crystal & symmetry & case & method & remark & result \\
\hline
hafnium(IV) chloride & P2/c, #13 & temp. 300 K & r2SCAN+rVV10 & - & v_median of heat carriers along the axis of largest κ 1.3 km/s; median lifetime of phonons carrying heat along the best-conducting direction 7.0 ps \\
cuprite (dicopper oxide) & - & (Zn_Cu + Mg_Cu) complex & HSE06 hybrid DFT & the host may rearrange around Mg_Cu–Zn_Cu(0); the host may rearrange around Mg_Cu(-1) & pair binding energy (energy cost of separating the pair) for EF at the CBM 1.09 eV \\
cerium(III) vanadium(III) oxide & P21/c, #14 & - & r2SCAN+U & - & √⟨u²⟩ per Cartesian component for Ce at 0 K 0.033 Å; √⟨u²⟩ per Cartesian component for V at 0 K 0.036 Å; √⟨u²⟩ per Cartesian component for O at 0 K 0.056 Å \\
Mg2Al2S3Te2 & P-3m1, #164 & atomically thin sheet, layer count 1 & r2SCAN+D3(BJ) & - & cleaving energy 0.27 J/m2 \\
Sm3OsO7 & Cmcm, #63 & - & r2SCAN meta-GGA & has imaginary modes; without LO-TO splitting & top zone-centre optical mode 822 1/cm \\
CaPd4Sn2 & I4/mcm, #140 & - & r2SCAN meta-GGA & - & cell volume per atom 19.6 Å³/atom \\
BaVNiP2 & I-4m2 & -0.8% biaxial strain in the (110) plane & vdW-DF-cx & - & N(E) within ~0.2 eV of EF 0.477 states/eV per atom; DOS spin polarization near EF 45.40 %; maximum site-projected spin moment 0.803 μB \\
La2MnIr4Si3 & P-4m2, #115 & - & r2SCAN meta-GGA & - & EFG tensor eigenvalue Vzz for La -5.01 ×10²¹ V/m²; η of the EFG at La 0.76; size of the La NMR quadrupolar coupling CQ 24.9 MHz; La NQR frequency ν_NQR (highest line) 5.01 MHz; EFG tensor eigenvalue Vzz for Mn 2.64 ×10²¹ V/m²; η of the EFG at Mn 0.00 \\
NaTl2MnBr5 & Cmc21, #36 & - & r2SCAN+U+rVV10 & - & E_hull 57 meV/atom; density 5.36 g/cm³; DFT+SOC formation energy -1.159 eV atom⁻¹ \\
Sc2Mn3Ir & P63/mmc & - & r2SCAN meta-GGA & - & shortest Mn–Mn bond length 2.54 Å; NN Mn–Ir separation 2.62 Å; NN Sc–Ir separation 3.01 Å \\
Sn0.879Zr0.121Se2 & P-3m1, #164 & configurationally random alloy & r2SCAN+rVV10 & - & E_mix 22.2 meV/atom; symmetric Margules parameter W 0.624 eV per shared site; density 5.73 g/cm³; (V − V_Vegard)/V_Vegard 0.6 % \\
L10 PtHg & - & - & vdW-DF2 & - & ΔHf 0.26 eV atom⁻¹ \\
Sc2CoInC & P4/mmm, #123 & - & r2SCAN meta-GGA & - & magnetic moment 0.00 μ_B/atom \\
Tl2SnS3 & C2/m, #12 & - & OFR2 & - & ΔHf -0.45 eV atom⁻¹ \\
LaMg2NbN4 & Pmn21, #31 & Mg_La defect, defect formation energy minimized over growth conditions & r2SCAN with HSE06 band edges & further charges may be stable & midgap formation energy 1.06 eV \\
α-trisilicon tetranitride & - & S_N defect, multiplicity 6, Wyckoff letter c, fractional position 0.0, 0.69, 0.04 & r2SCAN with HSE06 band edges & - & (−1/−2) charge transition level above the VBM 4.83 eV; (−1/−2) charge transition level below the CBM 1.30 eV; (−2/−3) charge transition level above the VBM 5.21 eV; (−2/−3) charge transition level below the CBM 0.92 eV \\